DFT-r2SCAN predicts that LiO [No. 71] has a unit cell volume (8 atoms) of 67.28 Å³.